Q: What does PBEsol give for CuHg2GaS4 (I-42m)?
A: The unit cell volume (16 atoms) is 349.7 Å³.

Task: estimate the r²SCAN result for TiNb2Pt (Ama2).
Answer: unit cell volume (16 atoms) 268.8 Å³ and volume per atom 16.80 Å³

Task: estimate the PET-OMat-S (machine-learned potential) result for orthorhombic ZnAuAg2 (Pmm2, orthorhombic).
Answer: volume of the conventional unit cell 68.46 Å³ and number of atoms in the cell 4

Q: What does PET-OMat-S (machine-learned potential) give for InB3N2As2 (R3m)?
A: The conventional cell volume (hexagonal axes, Z = 3) is 302.8 Å³.

Task: estimate the r²SCAN result for triclinic Sr3CaB8O16 (P-1, triclinic).
Answer: unit-cell volume (56 atoms) 623.3 Å³

Task: estimate the r²SCAN result for CuZnGe (F-43m).
Answer: conventional cell volume 186.5 Å³, number of formula units Z 4 and volume per atom 15.54 Å³

Task: estimate the LDA result for trigonal InGa3Se4 (P3m1, trigonal).
Answer: volume of the conventional unit cell 197.4 Å³ and number of formula units Z 1

Task: estimate the r²SCAN result for orthorhombic Ca2Co2GeC (Immm, orthorhombic).
Answer: volume of the conventional unit cell (Z = 2) 208.0 Å³

Q: What does PBEsol give for triclinic MoWIr2O8 (P-1, triclinic)?
A: The volume of the conventional unit cell is 132.3 Å³ and the number of formula units Z is 1.

Task: estimate the r²SCAN result for Pd7Sb (Fm-3m).
Answer: volume of the conventional unit cell 496.6 Å³ and number of formula units Z 4

Q: What does BEEF-vdW give for Ag2ZnSiS2TeSe (Cm)?
A: The unit-cell volume is 399.5 Å³ and the number of formula units Z is 2.

Q: What does SevenNet-0 (machine-learned potential) give for orthorhombic In3BAl2Sb6 (Pmm2, orthorhombic)?
A: The unit-cell volume (Z = 1) is 369.2 Å³ and the volume per atom is 30.77 Å³.